DFT results

monoclinic Ba2Cl6Cu (No. 14) was studied in r2SCAN+rVV10, where its conventional cell volume (18 atoms) equals 488.9 Å³ and its volume per atom equals 27.16 Å³.
Within PET-MAD-S 1.6 (machine-learned potential), hcp niobium (No. 194) is found to have a conventional cell volume of 37.31 Å³ and a number of atoms in the cell of 2.
Within MACE-MPA-0 (machine-learned potential), orthorhombic Al5Zn (No. 51) is found to have a conventional cell volume (12 atoms) of 196.0 Å³.
Within rigid-ion Morse (force field), theta-alumina is found to have a conventional cell volume (Z = 4) of 178.7 Å³.